Simulation summary

YNbPt6 [#123] was studied in r2SCAN, where its L* value equals 82, its redness (a*) equals -2, its yellowness (b*) equals -1 and its chroma C* equals 2.

Ca5Ni9P7 [P-6] was studied in r2SCAN, where its L* value equals 72, its redness (a*) equals -1, its yellowness (b*) equals 4 and its chroma C* equals 4.

ZrNi4Rh [F-43m] was studied in r2SCAN, where its L* value equals 82, its redness (a*) equals -4, its yellowness (b*) equals 5 and its chroma C* equals 7.

TaPtAl [#107] was studied in r2SCAN, where its L* value equals 78, its redness (a*) equals 2, its yellowness (b*) equals 4 and its chroma C* equals 4.

Within r2SCAN+rVV10, SrLa2Se3 [#71] is found to have a L* value of 50, a redness (a*) of 1, a yellowness (b*) of 29 and a chroma C* of 29.

Within r2SCAN, Sr3Mg2Al9 [Immm] is found to have a L* value of 83, a redness (a*) of -1, a yellowness (b*) of -3 and a chroma C* of 3.

Within r2SCAN, CaRh4As2 [#136] is found to have a L* value of 84, a redness (a*) of -1, a yellowness (b*) of 5 and a chroma C* of 5.

Ba2Cu3As4 [#72] was studied in r2SCAN, where its L* value equals 71, its redness (a*) equals -2, its yellowness (b*) equals 0.00 and its chroma C* equals 2.

Within r2SCAN, YPt4CuAl2 [#166] is found to have a L* value of 84, a redness (a*) of -1, a yellowness (b*) of 10 and a chroma C* of 10.

Within r2SCAN, Ta5GaAlSn [#69] is found to have a L* value of 77, a redness (a*) of 1, a yellowness (b*) of 1 and a chroma C* of 1.

BaCaNi3Ge2 [#51] was studied in r2SCAN, where its L* value equals 76, its redness (a*) equals -2, its yellowness (b*) equals 4 and its chroma C* equals 4.

Within r2SCAN, Ti2W3Si4 [#14] is found to have a L* value of 74, a redness (a*) of 3, a yellowness (b*) of 4 and a chroma C* of 5.

Au2Al [#36] was studied in r2SCAN, where its L* value equals 89, its redness (a*) equals -1, its yellowness (b*) equals 1 and its chroma C* equals 1.

HfRh4Ga3 [#123] was studied in r2SCAN, where its L* value equals 74, its redness (a*) equals 0.00, its yellowness (b*) equals -4 and its chroma C* equals 4.

ThPb [I41/amd] was studied in r2SCAN, where its L* value equals 81, its redness (a*) equals 0.00, its yellowness (b*) equals 0.00 and its chroma C* equals 0.00.

Within r2SCAN, Ca2RhZn6 [#164] is found to have a L* value of 86, a redness (a*) of 0.00, a yellowness (b*) of 2 and a chroma C* of 2.

La2ZrIr3Ge4 [#115] was studied in r2SCAN, where its L* value equals 72, its redness (a*) equals 0.00, its yellowness (b*) equals -3 and its chroma C* equals 3.

Within r2SCAN, Ba2CdGa7 [#115] is found to have a L* value of 80, a redness (a*) of 2, a yellowness (b*) of -2 and a chroma C* of 3.

Ta3O2 [#39] was studied in r2SCAN, where its L* value equals 76, its redness (a*) equals 0.00, its yellowness (b*) equals 5 and its chroma C* equals 5.

Cu2AlGeS4 [#121] was studied in r2SCAN, where its L* value equals 56, its redness (a*) equals -7, its yellowness (b*) equals 9 and its chroma C* equals 11.

Within r2SCAN, NdMo6Se8 [#148] is found to have a L* value of 71, a redness (a*) of 1, a yellowness (b*) of -1 and a chroma C* of 1.

Within r2SCAN, V2H [#12] is found to have a L* value of 79, a redness (a*) of -1, a yellowness (b*) of 0.00 and a chroma C* of 1.

Pd2Ag2AuIn2 [#12] was studied in r2SCAN, where its L* value equals 82, its redness (a*) equals 5, its yellowness (b*) equals 6 and its chroma C* equals 8.

YRh2Al3 [#191] was studied in r2SCAN, where its L* value equals 71, its redness (a*) equals 1, its yellowness (b*) equals 5 and its chroma C* equals 5.

LaCu2 [#191] was studied in r2SCAN, where its L* value equals 81, its redness (a*) equals 16, its yellowness (b*) equals 15 and its chroma C* equals 21.

Pt4Ag [#139] was studied in r2SCAN, where its L* value equals 88, its redness (a*) equals -2, its yellowness (b*) equals 6 and its chroma C* equals 6.

Within r2SCAN, LaPdPt4 [#216] is found to have a L* value of 83, a redness (a*) of -5, a yellowness (b*) of 1 and a chroma C* of 5.

Within r2SCAN, Tb4IrIn [#216] is found to have a L* value of 75, a redness (a*) of -2, a yellowness (b*) of -5 and a chroma C* of 6.

Within r2SCAN, ScTiGa2 [P4/mmm] is found to have a L* value of 76, a redness (a*) of 0.00, a yellowness (b*) of 2 and a chroma C* of 2.

Within r2SCAN, BaIr4B4 [#86] is found to have a L* value of 74, a redness (a*) of 0.00, a yellowness (b*) of 1 and a chroma C* of 1.

Within r2SCAN, Sr5Mg4In [#123] is found to have a L* value of 82, a redness (a*) of -6, a yellowness (b*) of 3 and a chroma C* of 6.

Within r2SCAN, BaPt5 [P6/mmm] is found to have a L* value of 83, a redness (a*) of -1, a yellowness (b*) of -1 and a chroma C* of 1.